Calculated properties

Formula, Symmetry, Case, Theory, Remark, Result
Ca₃SiO, Pnma, v_{O}, r2SCAN with HSE06 band edges, further charges may be stable, unpaired electron number in the q = +1 state 1; unpaired electron number in the q = 0 state 0.00
tetragonal silver gallium sulfide, -, +1.5% biaxial strain in the (110) plane, PET-OMat-S (machine-learned potential), -, total energy per atom referenced to zero strain 3.173 meV per atom; average in-plane stress (tensile positive) 1.503 GPa
NbPdB, Cmcm, -, r²SCAN, -, real part of the relative permittivity at 633 nm 7.1; imaginary part of the dielectric constant at a wavelength of 633 nm 27
diamond cubic silicon, Fd3̄m, nearest-neighbor Al_{Si}–Sn_{Si} pair, HSE06, Al_Si–Sn_Si(0) may not be converged, pairing energy for Al_{Si} (q = -1) + Sn_{Si} (q = 0) + h⁺ ⇌ (Al_{Si}–Sn_{Si}) (q = 0) (energy cost of separating the pair) 0.17 eV
PtAu₂Zn₃, C2/c, -, r²SCAN, -, imaginary part of the interband dielectric function at 3 eV 12; imaginary part of the interband dielectric function at 5 eV 5.7
L12 titanium trialuminide, -, "-3% uniaxial strain along [110], other dimensions held", EAM (force field), -, "total energy per atom referenced to zero strain 11.22 meV per atom; uniaxial stress (+ tensile, − compressive) -7.684 GPa"
CaMn₃O₆, P2₁/c, -, r2SCAN+U, -, bandgap pressure coefficient αP -3.2 meV/GPa; computed volumetric deformation potential of the energy gap 0.41 eV; fractional change in magnetic moment per fractional change in volume 0.25; bulk modulus under hydrostatic loading 130 GPa
CuVF₄, P1, -, r2SCAN+U, -, V/N 12.3 Å^3/atom
K₄SrCl₆, R3̄c, -, HSE06, -, computed band gap 6.45 eV
CaLaCo₄Si₂, P6̄m2, -, r²SCAN, -, average Bader volume per Ca atom 15.6 Å^3; average Bader volume per La atom 24.6 Å^3; average Bader volume per Co atom 16.4 Å^3; average Bader volume per Si atom 20.4 Å^3
CuZrF₆ (copper(II) hexafluorozirconate), P2/c, -, PBEsol, -, volumetric mass density 3.877 g cm⁻³; nearest-neighbor distance averaged over all atoms 1.986 Å; lattice constant a 5.623 Å; lattice parameter b 5.345 Å; lattice parameter c 7.681 Å; conventional-cell β 94.03 deg
Co₄Pt₃, I4/mmm, -, r²SCAN, -, unscreened Drude ħω_p 6.85 eV; lowest unscreened intraband plasma energy over electric-field directions 5.53 eV; first (lowest) plasmon energy 23.03 eV; plasmonic figure of merit −ε′/ε″ at 633 nm 0.65; solar absorptance αs (opaque) 26 %; light transmittance τv of a 10 nm layer 18 %
rhombohedral MgAl₂Se₄(0001) with a B2 PrMg(110) overlayer, -, -, r2SCAN+rVV10, this method failed a lab check: work of separation, work of separation 0.434 J/m2
CaIn₂Sn₂, Cmcm, -, r²SCAN, -, average QTAIM charge of Ca 1.33 e; average QTAIM charge of In -0.15 e; average QTAIM charge of Sn -0.52 e
LaInTe2, Amm2, -, r2SCAN+rVV10, -, magnitude of e²qQ/h at the In site 254 MHz; position of the highest-frequency peak in the indium NQR spectrum 41.9 MHz
Rb₂SnI₂Br₄, I4/m, -, r2SCAN+rVV10, -, in-plane (ab) hole effective mass 2.8 m_e; hole effective mass along [001] 0.80 m_e
BaFe₂Se₃, Pmc2₁, "(010) facet, Se-terminated, with Se and 2 Fe beneath, from the bulk band edges", r2SCAN+rVV10, -, surface ionization potential 5.94 eV
Sc3Cu2Zn, P4/mmm, +0.5% uniaxial strain along [110], r²SCAN, -, "N(E) within ~0.2 eV of EF 0.628 states/eV per atom; total energy per atom referenced to zero strain 0.245 meV per atom; uniaxial stress (+ tensile, − compressive) 0.607 GPa"
Gd₂GeB₂O₈, Pbcn, -, HSE06, -, computed band gap 6.67 eV
PaUO₄, I4₁/amd, -, HSE06, -, computed direct band gap 0.61 eV
orthorhombic BaZnOS(110) with a tetragonal Ti₅Si₄(100) overlayer, -, -, r2SCAN+rVV10, this method failed a lab check: work of separation, work of separation 2.76 J/m2
MgPd6Ga5, Cmmm, -, r²SCAN, -, Pd 4d PDOS per atom integrated over occupied states 9.4; Pd 4d-band center vs. EF (occupied states) -3.67 eV; Ga 4s PDOS per atom integrated over occupied states 1.1; Ga 4s-band center vs. EF (occupied states) -7.61 eV; Ga 4p PDOS per atom integrated over occupied states 2.2; Ga 4p-band center vs. EF (occupied states) -4.09 eV
Sr₆TiO₈, Fm3̄m, "Ho_{Sr}, in the growth that favours it most", r2SCAN with HSE06 band edges, further charges may be stable, charge-state +1 formation energy (EF at the VB maximum) -3.56 eV
AgRh₂Se₄, Fd3̄m, -, r²SCAN, -, imaginary part of the interband dielectric function at 3 eV 11; imaginary part of the interband dielectric function at 5 eV 5.8